CuAuSe4 (P21/m), Br on Se's site, site 2e at 0.65 0.25 0.07, in the growth that favours it most by r2SCAN with HSE06 band edges (remark: further charges may be stable) => formation energy with Fermi level in mid gap 1.26 eV
monoclinic HfI4 (C2/c), point defect V_{I}, Wyckoff site 8f, x = 0.05, y = 0.37, z = 0.12, optimal growth conditions for forming this defect by r2SCAN+rVV10 with HSE06 band edges => formation energy with Fermi level in mid gap 0.78 eV
trigonal Cu2BaGeS4 (P3121), point defect F_{S}, growth environment most conducive to this defect, lattice site 6c (0.05, 0.53, 0.05) by r2SCAN with HSE06 band edges => formation energy with Fermi level in mid gap 1.79 eV
triclinic WCu2O4 (P-1), point defect V_{O}, Wyckoff position 2i (0.49, 0.45, 0.66), at the chemical potential limit that most favours the defect by r2SCAN with HSE06 band edges (remark: further charges may be stable) => formation energy with Fermi level in mid gap 2.85 eV
monoclinic NaNO (P21/c), point defect C_{O}, 4e site (0.27, 0.55, 0.18), in equilibrium with the decomposition products of the host by r2SCAN with HSE06 band edges => formation energy with Fermi level in mid gap 7.61 eV
cubic Bi12SiO20 (I23), point defect O_{i}, under the most favorable growth conditions for the defect by r2SCAN with HSE06 band edges (remark: further charges may be stable) => formation energy with Fermi level in mid gap 1.60 eV
tetragonal ScLiO2 (I41/amd), point defect Sc_{Li}, under the most favorable growth conditions for the defect by r2SCAN with HSE06 band edges (remark: further charges may be stable) => formation energy with Fermi level in mid gap -2.91 eV
orthorhombic ScCuBaTe2Se (Cmcm), point defect F_{Te}, under the most favorable growth conditions for the defect by r2SCAN+rVV10 with HSE06 band edges => formation energy with Fermi level in mid gap 1.80 eV
α-Mg3Sb2, point defect Fe_{Mg}, defect at 2d (1/3, 2/3, 0.37), optimal synthesis conditions for its formation by r2SCAN+rVV10 with HSE06 band edges (remark: further charges may be stable) => formation energy with Fermi level in mid gap 1.12 eV
hexagonal AgCaP (P-62m), point defect V_{P}, Wyckoff 1a (0, 0, 0), at the chemical potential limit that most favors the defect by r2SCAN with HSE06 band edges => formation energy with Fermi level in mid gap 1.27 eV
Ga2Te3 (Cc), O on Te's site, site 4a at 0.13 0.42 0.36, in the growth that favours it most by r2SCAN+rVV10 with HSE06 band edges => formation energy with Fermi level in mid gap 1.16 eV
orthorhombic PdCuSbS3 (P212121), point defect H_{i}, under the most favorable growth conditions for the defect by r2SCAN with HSE06 band edges => formation energy with Fermi level in mid gap 1.31 eV